Calculated properties

Experiment gives TiO2 (rutile, P42/mnm) a bulk modulus of 216 GPa (298 K). hollandite titanium dioxide in I4/m, #87 was studied in r2SCAN+U, where its K0 equals 116 GPa. HfRh intermetallic in P4/mmm, #123 (lattice parameters set to TaRh values) was studied in PET-OMat-S (machine-learned potential), where its K0 equals 240 GPa. Within DFT-r2SCAN, terbium palladium germanide (Tb3PdGe3) in C2/m, #12 is found to have a K0 of 94 GPa. Within SevenNet-l3i5 (machine-learned potential), Sc2Pt3Pd3 intermetallic in Pmmm, #47 is found to have a K0 of 167 GPa. Within r2SCAN+rVV10, niobium tungsten selenide (Nb4WSe10) in R3m, #160 is found to have a K0 of 46 GPa. Ca8Pd in Fm-3m was studied in HISS, where its K0 equals 19 GPa. Sr5Si2Bi in I4/mcm was studied in DFT-r2SCAN, where its K0 equals 34 GPa. La2CuGaAl6 in P4mm was studied in DFT-r2SCAN, where its K0 equals 81 GPa. Within DFT-r2SCAN, C2 Ga1 Hf4 Te1 in P-6m2, #187 is found to have a K0 of 148 GPa. Sr2CaAlO4F in Fmmm was studied in DFT-r2SCAN, where its K0 equals 106 GPa. zirconium phosphate sulfate in Cc, #9 was studied in DFT-r2SCAN, where its K0 equals 76 GPa. Within DFT-r2SCAN, Mg5Sn2 in Ibam is found to have a K0 of 46 GPa. Ti3Pd5 intermetallic in P4/mmm, #123 was studied in EAM (force field) (remark: doubtful: it relaxed to a cell whose proportions differ from the given one's by over 8%), where its K0 equals 151 GPa. TiCoBi intermetallic in F-43m, #216 was studied in DFT-r2SCAN, where its K0 equals 136 GPa. KDyP4O12 in C2/c was studied in DFT-r2SCAN, where its K0 equals 39 GPa. Within SevenNet-0+D3(BJ) (machine-learned potential), As1 Ga4 P1 Sb2 in Pmm2, #25 is found to have a K0 of 57 GPa. Within DFT-r2SCAN, hafnium niobium silicide (HfNb2Si2) in P4/mbm, #127 is found to have a K0 of 188 GPa. Within MACE-MPA-0+D3(BJ) (machine-learned potential), Al6 S3 Se2 Te1 in P3m1, #156 is found to have a K0 of 33 GPa. Within PET-MAD-S 1.6 (machine-learned potential), HfPd2Zn in P63/mmc is found to have a K0 of 151 GPa. Within DFT-r2SCAN, NaPmPt4 intermetallic in F-43m, #216 is found to have a K0 of 158 GPa. cesium tin lead antimonide (Cs4SnPb3Sb4) in P3m1, #156 was studied in PET-MAD-S 1.6 (machine-learned potential), where its K0 equals 20 GPa. Within MACE-MPA-0 (machine-learned potential), PtZn7Ni intermetallic in Fmm2, #42 is found to have a K0 of 97 GPa. SrCaAgGa intermetallic in Amm2, #38 was studied in DFT-r2SCAN, where its K0 equals 32 GPa. V4CN3 in Pmm2 was studied in MACE-MPA-0 (machine-learned potential), where its K0 equals 323 GPa.